Crystal, Space group, Theory, Bulk modulus B0 [GPa]
V₄Th₂SrBaO₁₂, #6, r2SCAN+U, 171
KH₂C₁₀O₈S₄, #2, r2SCAN, 15
CuSc₆Sb₂, #189, r2SCAN, 75
LaRhGe3, I4mm, r2SCAN, 105